1. tetragonal Rh₂ZnGe in P4/mmm, #123: DFT-PBEsol unit cell volume (Z = 1) 53.72 Å³